Calculations on trigonal TiMo2CN2 [No. 164] with PET-OMat-S (machine-learned potential) yield a unit-cell volume (6 atoms) of 59.98 Å³.
With r²SCAN+U, we obtain for monoclinic Li3Fe2O5 [No. 12] a unit-cell volume (20 atoms) of 173.0 Å³.
Calculations on VRhIrPt [Pmmm] with r2SCAN meta-GGA yield a unit-cell volume (4 atoms) of 55.88 Å³ and a volume per atom of 13.97 Å³.
With r2SCAN meta-GGA, we obtain for tetragonal ErVO4 [No. 88] a unit-cell volume (24 atoms) of 275.5 Å³.
With HSE12s+SOC, we obtain for tetragonal La4SnPb3O4 [No. 107] a unit-cell volume (Z = 2) of 573.0 Å³.
Calculations on tetragonal Y2Cu2In [No. 127] with r2SCAN meta-GGA yield a unit-cell volume (Z = 2) of 210.8 Å³ and a volume per atom of 21.08 Å³.
With rev-vdW-DF2, we obtain for Pb4C3Ge [P3m1] a unit-cell volume (Z = 1) of 175.4 Å³.
With GGA-PBEsol, we obtain for CdB2TiO6 [R-3] a unit-cell volume (hexagonal axes, 30 atoms) of 302.0 Å³.
Calculations on monoclinic ordered Ge1.5Si3.5C [No. 8] with GGA-PBEsol yield a unit-cell volume of 404.0 Å³ and a number of atoms in the cell of 24.
With vdW-DF-cx, we obtain for orthorhombic TiVSi2 [No. 71] a unit-cell volume of 109.6 Å³, a number of atoms in the cell of 8 and a volume per atom of 13.70 Å³.
With GGA-PBEsol, we obtain for tetragonal Nb8Ni [No. 139] a unit-cell volume of 301.3 Å³ and a number of atoms in the cell of 18.
Calculations on orthorhombic Cs2HgSn3S8 [No. 19] with rVV10 yield a unit-cell volume (56 atoms) of 1708 Å³ and a volume per atom of 30.50 Å³.
Calculations on orthorhombic Cu3Te4Cl3 [No. 20] with r²SCAN+rVV10 yield a unit-cell volume of 1093 Å³ and a number of atoms in the cell of 40.
With r²SCAN+rVV10, we obtain for alpha-As2Te3 a unit-cell volume (Z = 4) of 585.8 Å³.
With PET-MAD-S 1.6+D3(BJ) (machine-learned potential), we obtain for tetragonal LiCd2InSe4 [No. 121] a unit-cell volume (16 atoms) of 431.2 Å³.
With r2SCAN meta-GGA, we obtain for tetragonal TiW2Au [No. 129] a unit-cell volume (8 atoms) of 129.0 Å³.
With r²SCAN+D3(BJ), we obtain for monoclinic RuO4 [No. 15] a unit-cell volume (Z = 4) of 291.0 Å³.
With GGA-PBEsol, we obtain for rhombohedral CaSrSTe [No. 160] a unit-cell volume (hexagonal axes) of 344.5 Å³ and a number of formula units Z of 3.
With SevenNet-0 (machine-learned potential), we obtain for monoclinic TaAsS [No. 14] (remark: doubtful: it relaxed to a cell whose proportions differ from the given one's by over 8%) a unit-cell volume (12 atoms) of 213.3 Å³.
With r2SCAN meta-GGA, we obtain for tetragonal Ba2Au [No. 123] a unit-cell volume (3 atoms) of 144.5 Å³ and a volume per atom of 48.17 Å³.
With r2SCAN meta-GGA, we obtain for monoclinic NaLiAg2In4S8 [No. 5] a unit-cell volume of 791.3 Å³ and a number of atoms in the cell of 32.
With GGA-PBEsol, we obtain for GeAsH [R3m] a unit-cell volume (hexagonal axes, Z = 3) of 206.0 Å³.
Calculations on tetragonal Li2BaTiO4 [No. 121] with rigid-ion Morse (force field) yield a unit-cell volume of 214.3 Å³ and a number of formula units Z of 2.
With r²SCAN+rVV10, we obtain for orthorhombic Y2Ni2Sn [No. 71] a unit-cell volume (10 atoms) of 196.0 Å³.
Calculations on rhombohedral Pd2PtBi2 [No. 166] with r2SCAN meta-GGA yield a unit-cell volume (hexagonal axes, Z = 3) of 318.8 Å³.
With PET-OMat-S (machine-learned potential), we obtain for HfZrGe2O8 [I-4] a unit-cell volume of 255.6 Å³, a number of formula units Z of 2 and a volume per atom of 10.65 Å³.
With r2SCAN meta-GGA, we obtain for hexagonal Zr4SnB2N2 [No. 186] a unit-cell volume (Z = 2) of 247.1 Å³.
With GGA-PBE, we obtain for rhombohedral CdZn4S4Se [No. 160] a unit-cell volume (hexagonal axes) of 657.4 Å³ and a number of formula units Z of 3.
Calculations on La3YCu2O8 [P4mm] with r²SCAN+U yield a unit-cell volume of 193.9 Å³, a number of atoms in the cell of 14 and a volume per atom of 13.85 Å³.
With r2SCAN meta-GGA, we obtain for monoclinic YS2 [No. 12] a unit-cell volume of 275.6 Å³ and a number of atoms in the cell of 12.
Calculations on trigonal SrMgAg2Zn2 [No. 164] with r2SCAN meta-GGA yield a unit-cell volume of 130.1 Å³ and a number of formula units Z of 1.
With r2SCAN meta-GGA, we obtain for rhombohedral Sc2SbS [No. 166] a unit-cell volume (hexagonal axes, 12 atoms) of 255.6 Å³ and a volume per atom of 21.30 Å³.